{"compound": "Sb2Ga2P3As", "space_group": "No. 156", "method": "DFT (PBEsol)", "ΔHf [eV per atom]": 0.02}
{"compound": "Bi2IBr5", "space_group": "No. 1", "method": "HSE06+D3(BJ)", "ΔHf [eV per atom]": -0.95}